DFT results

Na3CaFe2(PO4)3 in C2/c / r2SCAN+U, with HSE06's ε∞ / highest optical phonon frequency for q → 0 including the nonanalytic term: 1190 cm-1 / 1/ε∞ − 1/ε_0: 0.277
Ca3BAsO3 in P63/mmc / PET-OMAD-S+D3(BJ) (machine-learned potential) / frequency of the lowest Γ-point optical mode (negative values denote imaginary frequencies): 84.23 cm-1 / lattice thermal conductivity (κxx + κyy + κzz)/3 at room temperature: 3.430 W/m·K / lattice thermal conductivity perpendicular to the c axis at room temperature: 3.399 W/m·K / lattice thermal conductivity κL along c at room temperature: 3.492 W/m·K / average κL at room temperature (isotopically pure): 3.465 W/m·K